Computed values

alpha-quartz SiO2 (P3221), Mg on Si's site next to a vacancy of O
functional: HSE06
remark: the host may rearrange around Mg_Si–v_O(+2); a lower state of Mg_Si–v_O(+2) may be missing; Mg_Si–v_O(+2) may not be converged; shallow levels aren't counted
max. stable charge state: 2 e